First-principles data

AgInGeTe4 (space group I-4, No. 82), substitutional Pr on the Ag site, under the most favorable growth conditions for the defect by r2SCAN+rVV10 with HSE06 band edges (remark: further charges may be stable) => defect formation energy ΔHD,q (q = +2, EF = EV) 1.35 eV, defect formation energy ΔHD,q (q = +1, EF = EV) 2.09 eV
CdBeS2 (space group Pna21, No. 33) by r²SCAN => largest longitudinal component of the piezoelectric stress tensor in any direction 0.25 C/m², highest longitudinal piezoelectric charge constant d 2.9 pC/N, largest piezoelectric shear constant d 6.3 pC/N, absolute value of the hydrostatic piezoelectric modulus dh 0.7 pC/N, longitudinal piezoelectric g constant maximised over direction 35.5 mV m/N, largest squared thickness coupling factor 0.5 %